Calculated properties

We ran r2SCAN+U on NiTaO(PO4)2 [Pnma] and found that its density-of-states mass of conduction electrons is 11 m₀, its electron effective density of states (Nc) at 300 K is 9.2e+20 per cm³, its CB1–CB2 separation within the CBM spin channel is 0.09 eV, its hole effective mass is 6.9 m₀, its hole DOS mass mdh is 7.6 m₀ and its effective density of states at the valence band edge at 300 K is 5.2e+20 per cm³.